{"formula": "CaSnN2", "sg": "Pna2_1", "xc": "r²SCAN", "calculated band gap of the nonpolar reference structure [eV]": 1.66}